We ran r²SCAN+rVV10 on MgAu2O6 (magnesium gold oxide) (P-31m) and found that its cell volume per atom is 12 Å3/atom.
We ran LAK on MgCd2SnO4 (magnesium cadmium tin oxide) (Amm2) (uniaxially strained by +1% along [010]) and found that its electron effective mass is 0.39 mₑ.
Measurements on Ni3V2O8 (kagomé staircase, Cmce) find a Curie-Weiss temperature of -30 K. When Ni3V2O8 (nickel vanadium oxide) (R-3m) (transition: Curie) is calculated with r²SCAN+U fit to orders, the Weiss temperature θ from a fit to spin-configuration energies is -11 K.
We ran PBEsol on CaNi2Ge2 (calcium nickel germanide) (I4/mmm) and found that its bulk resistivity at room temperature is 18 μΩ·cm.
We ran r2SCAN on Cs2Rb2OCl2 (I4/mmm) and found that its crystallographic density Dx is 3.40 g/cm3, its E_hull (compound itself excluded from the hull) is 17 meV/atom and its cohesive energy per atom is 2.93 eV/atom.
When a 2D slab of α-PbO (number of layers: 3) is calculated with LDA, the cleavage energy is 0.3 J m⁻².
We ran r²SCAN+U on CoRuO3 (R-3) and found that its calculated band gap Eg is 0.0 eV.
When RbEuGdF6 (rubidium europium gadolinium fluoride) (P-3) is calculated with PBE, the largest site-resolved magnetic moment is 6.63 μB and the saturation magnetization is 0.00 T.
When SrPd2Si2 (I4/mmm) (wavelength: 633, thickness: 10) is calculated with PBE, for the best-conducting or the mean polarisation, the lowest plasmon excitation energy (polarization-averaged or polarized along the best-conducting direction) is 13.68 eV.
When Y6CoTe2 (Amm2) is calculated with r2SCAN, the crystallographic density Dx is 5.81 g/cm3, the cohesive energy per atom is 4.49 eV/atom and the density of states at the Fermi energy is 0.78 per eV per atom.
When a sheet of Sb2Se2Te (R3m) (3 layers) is calculated with PBE+D3(BJ), the cleavage energy is 0.5 J m⁻².
When BN (P-6m2) (started as WC type) is calculated with LDA (remark: doubtful: it includes the strain energy of another functional's geometry), the energy relative to zinc blende is 2540 meV/atom.
When B2 PdCu is calculated with r2SCAN, the compression modulus is 174 GPa.
When NiAgRu2 (P4/mmm) is calculated with r2SCAN, the product of resistivity and electron mean free path, averaged over directions is 5.703 10⁻¹⁶ Ω m², the resistivity–mean free path product in the basal plane is 4.979 10⁻¹⁶ Ω m², the bulk resistivity × MFP, c direction is 8.041 10⁻¹⁶ Ω m², the Poisson's ratio (Hill) is 0.344, the vL (polycrystal) is 5.467 km/s and the transverse elastic wave velocity in the polycrystal is 2.664 km/s.
We ran G0W0 with spin-orbit coupling on CsGeAs3O6 (R3) and found that its calculated band gap Eg is 5.5 eV.
When LiCa3N (R3m) is calculated with PBEsol, the cell volume per atom is 27 Å3/atom.
When CoAu3Cl6 (cobalt gold chloride) (C2/m) is calculated with r²SCAN+rVV10, the heat of formation is -0.5 eV/atom.
Experimentally, CuBr (F-43m) has a formation enthalpy of -25 kcal/mol (298 K). When CuBr-IV is calculated with optB86b-vdW, the heat of formation is -0.2 eV/atom.
We ran r2SCAN on SnGeO3 (R-3) and found that its highest hole effective mass in any crystal direction is 0.92 mₑ, its energy separation to the next band at the valence band maximum is 2.19 eV, its minimum interband spacing to the next-higher band over near-edge electron states is 0.74 eV and its smallest energy separation to the next band among states near the valence band maximum is 2.00 eV.
Experiment gives NbB2 (P6/mmm) a = 3.11, c = 3.27 Å (C32 (AlB2 type)) and a density of 6.97 g/cm³ (hexagonal). We ran PBEsol on AlB2-type NbB2 (P6/mmm) and found that its unit-cell edge length a is 3.095 Å, its c-axis lattice parameter is 3.289 Å, its crystallographic density Dx is 6.972 g/cm3, its average nearest-neighbour interatomic distance is 2.001 Å, its shortest center-to-vertex distance in the Nb coordination polyhedron is 2.428 Å and its longest Nb bond length in the first coordination shell is 2.428 Å.
When ordered Sc0.5In0.5N (R-3m) is calculated with PET-OMat-S+D3(BJ) (machine-learned potential), the second-order elastic constant C44 is 101.0 GPa, the Poisson's ratio (Hill) is 0.244, the vL (polycrystal) is 7.251 km/s, the transverse elastic wave velocity in the polycrystal is 4.218 km/s and the elastic Debye temperature θD is 609.1 K.
We ran LDA+SOC on Nowotny–Juza LiMgAs (external pressure of 20 GPa) and found that its cell volume per atom is 15 Å3/atom.
When the Cs-Rb-Au compound Cs2RbAu3 (P-3m1) is calculated with r2SCAN, the heat of formation is -0.3 eV/atom.
When CsNbF6 (cesium niobium fluoride) (R-3) is calculated with PBEsol, the compression modulus is 10 GPa.